Calculated properties

r2SCAN+rVV10 with HSE06 band edges gives cobalt on the arsenic site in monoclinic As₂Se₂S (C2/m, monoclinic) (site 4i at 0.29 0 0.87) (remark: further charges may be stable) an acceptor level (−/0) above Ev of 0.71 eV, an acceptor level (−/0) below Ec of 0.40 eV, a transition level (3−/−) above Ev of 0.88 eV, a transition level (3−/−) below Ec of 0.23 eV, a transition level (4−/3−) above Ev of 0.94 eV and a transition level (4−/3−) below Ec of 0.17 eV.

DD-RSH-CAM gives magnesium in an interstitial position in tetragonal zirconium oxide (ZrO₂) (P4₂/nmc, tetragonal) (remark: further charges may be stable) a double donor level (+/2+) above Ev of 5.79 eV and a double donor level (+/2+) below Ec of 0.87 eV.

HSE06 hybrid DFT gives a vacancy on the silver sublattice in monoclinic SnHgAg₂Te₃S (Cm, monoclinic) an acceptor level (−/0) above Ev of 0.03 eV and an acceptor level (−/0) below Ec of 0.52 eV.

r2SCAN with HSE06 band edges gives fluorine on the sulfur site in orthorhombic perovskite ZrCaS₃ (site 4c at 0.46 0.25 0.63) a donor level (0/+) above Ev of 2.02 eV and a donor level (0/+) below Ec of 0.00 eV.

DD-RSH-CAM predicts that hydrogen in an interstitial position in triclinic Ge₄Se₃S (P1̄, triclinic) has a transition level (−/+) above Ev of 0.87 eV and a transition level (−/+) below Ec of 0.58 eV.

HSE06 hybrid DFT predicts that a tin antisite on the sulfur site in orthorhombic hafnium tin sulfide (HfSnS₃) (Pnma, orthorhombic) (site 4c at 0.17 0.25 0.49) (remark: further charges may be stable) has a transition level (3+/4+) above Ev of 0.63 eV, a transition level (3+/4+) below Ec of 1.04 eV, a triple donor level (2+/3+) above Ev of 0.67 eV, a triple donor level (2+/3+) below Ec of 1.00 eV, a double donor level (+/2+) above Ev of 0.94 eV and a double donor level (+/2+) below Ec of 0.73 eV.

HSE06 hybrid DFT gives Cl on N's site in amorphous Si2N2O (mean over sites) (remark: this method failed its lab check in oxides; a learned potential made the glass) an acceptor level (−/0) above Ev of 3.64 eV, an acceptor level (−/0) below Ec of 1.04 eV, a transition level (0/2+) above Ev of 1.95 eV and a transition level (0/2+) below Ec of 2.74 eV.

PBE0 predicts that the magnesium-calcium pair (Mg_{Hf}–Ca_{Hf}) in monoclinic HfO₂ (P2₁/c, monoclinic) (remark: the host may rearrange around Ca_Hf–Mg_Hf(-2); Ca_Hf–Mg_Hf(-4) may not be converged) has a transition level (4−/2−) above Ev of 2.45 eV.

r2SCAN with HSE06 band edges gives silicon on the arsenic site in monoclinic InLi₄AsO₆ (C2, monoclinic) (remark: further charges may be stable) an acceptor level (−/0) above Ev of 1.63 eV and an acceptor level (−/0) below Ec of 3.27 eV.

r2SCAN with HSE06 band edges gives a vacancy on the platinum sublattice in rhombohedral strontium zinc platinum oxide (Sr₃ZnPtO₆) (R3̄c, rhombohedral) (remark: further charges may be stable) a transition level (0/2+) above Ev of 0.01 eV, a transition level (0/2+) below Ec of 4.38 eV, a transition level (4−/3−) above Ev of 1.70 eV and a transition level (4−/3−) below Ec of 2.69 eV.

r2SCAN with HSE06 band edges predicts that Rh on Ta's site in Sr2RhTaO6 (I4/m) (remark: further charges may be stable) has a double acceptor level (2−/−) above Ev of 1.67 eV and a double acceptor level (2−/−) below Ec of 1.35 eV.

r2SCAN+rVV10 with HSE06 band edges predicts that barium on the gold site in orthorhombic sodium gold antimonide (Na₂AuSb) (Cmcm, orthorhombic) (remark: further charges may be stable) has a donor level (0/+) above Ev of 0.66 eV and a donor level (0/+) below Ec of 0.01 eV.

PBE0 predicts that the vacancy-vacancy pair (V_{Be}–V_{Be}) in wurtzite BeO (P6₃mc, hexagonal) (remark: v_Be–v_Be(-3) may not be converged; v_Be–v_Be(-4) may not be converged; v_Be–v_Be can rearrange into a lower defect) has a transition level (4−/3−) above Ev of 4.62 eV.

DD-RSH-CAM predicts that a vacancy on the zinc sublattice in orthorhombic zinc indium gallium oxide (ZnInGaO₄) (Cmcm, orthorhombic) has a double donor level (+/2+) above Ev of 0.98 eV, a double donor level (+/2+) below Ec of 3.10 eV, a donor level (0/+) above Ev of 1.25 eV, a donor level (0/+) below Ec of 2.83 eV, an acceptor level (−/0) above Ev of 2.49 eV and an acceptor level (−/0) below Ec of 1.58 eV.

DD-RSH-CAM predicts that Li on Hg's site in HgZn2S3 (Fdd2) has a transition level (−/+) above Ev of 0.53 eV and a transition level (−/+) below Ec of 2.07 eV.

HSE06 hybrid DFT predicts that a sulfur antisite on the zinc site in tetragonal cadmium zinc sulfide (CdZnS₂) (P4̄m2, tetragonal) has a double donor level (+/2+) above Ev of 0.13 eV, a double donor level (+/2+) below Ec of 2.41 eV, a donor level (0/+) above Ev of 0.71 eV, a donor level (0/+) below Ec of 1.83 eV, an acceptor level (−/0) above Ev of 1.86 eV and an acceptor level (−/0) below Ec of 0.68 eV.

HSE06 hybrid DFT predicts that P on C's site in MgB12C2 (Imma) has a donor level (0/+) above Ev of 2.89 eV and a donor level (0/+) below Ec of 0.05 eV.

r2SCAN with HSE06 band edges predicts that interstitial H in akimotoite (MgSiO3) (R-3) has a transition level (−/+) above Ev of 5.89 eV and a transition level (−/+) below Ec of 2.25 eV.

HSE06 hybrid DFT predicts that chlorine on the oxygen site in tetragonal NaI₃O₈ (P4̄, tetragonal) (site 4h at 0.27 0.43 0.79) has a transition level (−/+) above Ev of 2.69 eV and a transition level (−/+) below Ec of 1.96 eV.

HSE06 hybrid DFT predicts that the gallium-boron pair (Ga_{Mg}–B_{Mg}) in periclase (MgO) has a transition level (0/2+) above Ev of 5.09 eV and a transition level (0/2+) below Ec of 1.45 eV.

HSE06 hybrid DFT gives lanthanum on the barium site in triclinic BaSb₂F₁₂ (P1̄, triclinic) a transition level (−/+) above Ev of 5.63 eV and a transition level (−/+) below Ec of 1.76 eV.

HSE06 hybrid DFT predicts that Mn on Al's site in AgAlTeSe (I212121) has an acceptor level (−/0) above Ev of 0.46 eV and an acceptor level (−/0) below Ec of 1.61 eV.

HSE06 hybrid DFT gives a germanium self-interstitial in monoclinic AlAgGe₂O₆ (C2/c, monoclinic) (remark: further charges may be stable) a donor level (0/+) above Ev of 2.67 eV and a donor level (0/+) below Ec of 0.57 eV.

HSE06 hybrid DFT predicts that nitrogen on the selenium site in tetragonal magnesium cadmium zinc selenide (Mg₂CdZnSe₄) (I4̄2m, tetragonal) has a transition level (−/+) above Ev of 0.60 eV and a transition level (−/+) below Ec of 2.12 eV.